Formula & Space group & Functional & Result \\
\hline
hexagonal EuPt & P63/mmc & HSE & unit cell volume 106.9 Å³; number of atoms in the cell 4 \\
CsRb2Au3Bi2 & R-3m & MS0 & unit cell volume (hexagonal axes, 24 atoms) 865.4 Å³; volume per atom 36.06 Å³ \\
orthorhombic SiC3 & Imm2 & GGA-PBEsol & unit cell volume (Z = 4) 128.8 Å³; volume per atom 8.051 Å³ \\
tetragonal Cu2MoSe4 & I-42m & r2SCAN+rVV10 & unit cell volume 324.8 Å³; number of atoms in the cell 14 \\
tetragonal SrMg4 & I4/m & r²SCAN & unit cell volume 280.6 Å³; number of formula units Z 2; volume per atom 28.06 Å³ \\
tetragonal Hf4ZnSi & I422 & PET-OMAD-S (machine-learned potential) & unit cell volume (Z = 2) 222.4 Å³ \\
monoclinic HfTiZr2S8 & C2 & optB88-vdW & unit cell volume 525.4 Å³; number of formula units Z 2 \\
V5Ni & P2/m & r²SCAN & unit cell volume (Z = 1) 76.23 Å³; volume per atom 12.71 Å³ \\
tetragonal HfPd6Cd & P4/mmm & HISS & unit cell volume 127.4 Å³; number of atoms in the cell 8; volume per atom 15.93 Å³ \\
tetragonal SrIn4 & I4/m & GGA-PBEsol & unit cell volume 274.5 Å³; number of atoms in the cell 10; volume per atom 27.45 Å³ \\
RhPdO2 delafossite & - & GGA-PBEsol & unit cell volume (hexagonal axes) 141.6 Å³; number of formula units Z 3; volume per atom 11.80 Å³ \\
Cd3MgS2Se2 & C2/m & GGA-PBEsol & unit cell volume (16 atoms) 329.0 Å³ \\
tetragonal SrHfPtAs2 & I-4m2 & vdW-DF-cx & unit cell volume 221.1 Å³; number of formula units Z 2; volume per atom 22.11 Å³ \\
monoclinic MgCdSe2 & C2/m & GGA-PBEsol & unit cell volume 342.2 Å³; number of atoms in the cell 16; volume per atom 21.39 Å³ \\
wurtzite GaAs & P63mc & r²SCAN & unit cell volume (4 atoms) 90.98 Å³ \\
SrV2O6 & P-31m & r²SCAN & unit cell volume 114.8 Å³; number of formula units Z 1; volume per atom 12.75 Å³ \\
Nb2Ge & I4/mcm & GGA-PBEsol & unit cell volume (Z = 4) 199.9 Å³; volume per atom 16.66 Å³ \\
tetragonal ScAlN2 & P4/nmm & r2SCAN+D3(BJ) & unit cell volume (8 atoms) 78.85 Å³ \\
AgInSTe & P1 & PET-OMat-S (machine-learned potential) & unit cell volume (Z = 4) 477.4 Å³ \\
tetragonal CdHgS2 & P-4m2 & r²SCAN & unit cell volume 205.7 Å³; number of formula units Z 2 \\
In2AlGa5P6Bi2 & Pm & GGA-PBEsol & unit cell volume 385.6 Å³; number of atoms in the cell 16 \\
monoclinic VW2Si6 & C2/m & GGA-PBE & unit cell volume (18 atoms) 240.9 Å³; volume per atom 13.38 Å³ \\
orthorhombic SrYSc2GaSiS2 & Pmmn & r²SCAN & unit cell volume (Z = 2) 343.7 Å³ \\
WC-type HfS & P-6m2 & GGA-PBEsol & unit cell volume 33.17 Å³; number of atoms in the cell 2 \\
trigonal Li5B4 & P-3m1 & r²SCAN & unit cell volume (Z = 1) 114.7 Å³ \\
orthorhombic HfZrBi & Pnma & SevenNet-l3i5 (machine-learned potential) & unit cell volume 286.8 Å³; number of atoms in the cell 12 \\
cubic Sr2ZnFeO6 & Fm-3m & r2SCAN+U & unit cell volume (Z = 4) 464.4 Å³ \\
tetragonal NiAuMg2 & P4/mmm & MACE-MPA-0 (machine-learned potential) & unit cell volume (4 atoms) 64.72 Å³ \\
tetragonal Pd4Pt4Ag & I4/mmm & r²SCAN & unit cell volume (Z = 2) 274.7 Å³; volume per atom 15.26 Å³ \\
Cu2AuO4 & C2/m & r²SCAN & unit cell volume (14 atoms) 159.9 Å³ \\
tetragonal YbSb2O4I & P4/mmm & MACE-MPA-0 (machine-learned potential) & unit cell volume (8 atoms) 139.6 Å³; volume per atom 17.45 Å³ \\
orthorhombic CsRb3Pd2H4 & Amm2 & MACE-MPA-0 (machine-learned potential) & unit cell volume 499.9 Å³; number of formula units Z 2 \\